First-principles data

Calculations on ScZrO$_2$N (Ibca) with r2SCAN+rVV10 yield a cell volume V (Z = 16) of 996.8 Å³ and a volume per atom of 12.46 Å³.
Calculations on Ba2SiGeO6 (Fm-3m) with PBEsol yield a cell volume V (40 atoms) of 452.9 Å³.
With MACE-MPA-0 (machine-learned potential), we obtain for zinc-blende AlP a cell volume V of 165.4 Å³ and a number of formula units Z of 4.
With N12, we obtain for ZnSc2GeN4 (I-42m) a cell volume V of 202.8 Å³, a number of formula units Z of 2 and a volume per atom of 12.67 Å³.